formula, space group, system, functional, result
barium yttrium cobalt oxide (Ba₂YCoO₅), P2₁/c, -, r²SCAN+U, bulk modulus B_0 87 GPa
cobalt palladium arsenide (CoPdAs₄), P2/m, -, DFT (r2SCAN), elastic stiffness constant C44 58.8 GPa; elastic stiffness constant C55 103 GPa; elastic stiffness constant C66 106 GPa; elastic stiffness constant C15 -11.0 GPa; elastic stiffness constant C25 -7.5 GPa; elastic stiffness constant C35 9.8 GPa
InSnF3, Cm, holes, HSE06+SOC, highest power factor normalised by the relaxation time at room temperature 4.8 ×10¹⁰ W/(m K² s); highest power factor normalised by the relaxation time at 600 K 13 ×10¹⁰ W/(m K² s); highest power factor normalised by the relaxation time at 900 K 24 ×10¹⁰ W/(m K² s)
intermetallic BaMgNiGa₂, P4/mmm, -, DFT (r2SCAN), reflectance at 450 nm 55 %; reflectance at 550 nm 58 %; reflectance at 633 nm 55 %; reflectance at 650 nm 54 %
Ca3Ni2Ge2, Pbcm, -, DFT (r2SCAN), mean atoms-in-molecules (AIM) basin volume for Ca 14.6 Å^3; mean atoms-in-molecules (AIM) basin volume for Ni 19.7 Å^3; mean atoms-in-molecules (AIM) basin volume for Ge 29.7 Å^3
V2CS, R-3m, -, DFT (r2SCAN), max. atomic-sphere spin moment m_s 0.74 μB
palladium platinum antimonide (Pd₆Pt₂Sb), Immm, -, DFT (r2SCAN), interband part of Im ε(ω) at a photon energy of 0.5 eV 109; interband part of Im ε(ω) at a photon energy of 0.75 eV 63; interband part of Im ε(ω) at a photon energy of 1 eV 51; interband part of Im ε(ω) at a photon energy of 1.25 eV 39; interband part of Im ε(ω) at a photon energy of 1.5 eV 29; interband part of Im ε(ω) at a photon energy of 2 eV 21
potassium bismuth copper sulfide (KBi₂CuS₄), Cmc2₁, -, r²SCAN shifted to the HSE06 gap+SOC, long-wavelength refractive index 3.31; optical dielectric constant 10.9; optical constant n at 589 nm 3.95; double refraction at long wavelengths 0.182; Δn at 589 nm 0.217; direct absorption onset at α = 1 μm⁻¹ 1.03 eV